DFT results

rhombohedral Ba<sub>3</sub>LaInO<sub>6</sub> (R-3c) by r2SCAN meta-GGA => energy above hull 0.0 meV/atom, cohesive energy 5.50 eV/atom, density 6.47 g/cm³
monoclinic Pb<sub>2</sub>PtPuO<sub>6</sub> (C2/m) by r2SCAN meta-GGA => energy above hull 101 meV/atom, cohesive energy 4.85 eV/atom, density 10.49 g/cm³, formation energy with spin-orbit coupling -1.674 eV/atom
tetragonal SrBe<sub>2</sub>N<sub>2</sub> (I4/mcm) by r2SCAN meta-GGA => energy above hull 0.0 meV/atom, cohesive energy 5.02 eV/atom, density 3.75 g/cm³
monoclinic Bi<sub>2</sub>FeGaO<sub>6</sub> (P2<sub>1</sub>/c) by r2SCAN+U => energy above hull 57 meV/atom, density 8.94 g/cm³, formation energy with spin-orbit coupling -1.507 eV/atom
hexagonal WTe<sub>2</sub> (P-6m2) by r2SCAN+rVV10 => energy above hull 42 meV/atom, cohesive energy 4.54 eV/atom, density 9.15 g/cm³, formation energy with spin-orbit coupling -0.042 eV/atom; vs measured: WTe2 (Pmn21): density 9.43 g/cm³, formation enthalpy -38 kJ/mol (single crystal, 298.15 K, fluorine combustion calorimetry)
monoclinic CsKUS<sub>3</sub> (C2/c) by r2SCAN+rVV10 => energy above hull 87 meV/atom, cohesive energy 4.45 eV/atom, density 4.18 g/cm³, formation energy with spin-orbit coupling -1.630 eV/atom
rhombohedral BaLa<sub>2</sub>Co (R-3m) by r2SCAN meta-GGA => energy above hull 113 meV/atom, cohesive energy 3.59 eV/atom, density 5.22 g/cm³
tetragonal Cm<sub>2</sub>PoO<sub>2</sub> (I4/mmm) by r2SCAN meta-GGA => energy above hull 0.0 meV/atom, cohesive energy 6.03 eV/atom, density 11.53 g/cm³, net moment 0.00 μB per formula unit, formation energy with spin-orbit coupling -2.882 eV/atom
monoclinic K<sub>2</sub>Sr<sub>2</sub>PuO<sub>6</sub> (C2/m) by r2SCAN meta-GGA => energy above hull 47 meV/atom, cohesive energy 4.96 eV/atom, density 4.73 g/cm³, formation energy with spin-orbit coupling -2.680 eV/atom
monoclinic K<sub>3</sub>Sr<sub>2</sub>PuO<sub>6</sub> (C2/m) by r2SCAN+U => energy above hull 0.0 meV/atom, density 5.01 g/cm³
C14H11ErN2O11 (P-1, no. 2) by r2SCAN+rVV10 (remark: 4f levels left out) => energy above hull 158 meV/atom, density 2.45 g/cm³
orthorhombic Cs<sub>2</sub>P<sub>3</sub> (Fddd) by r2SCAN+rVV10 => energy above hull 0.0 meV/atom, cohesive energy 3.06 eV/atom, density 3.39 g/cm³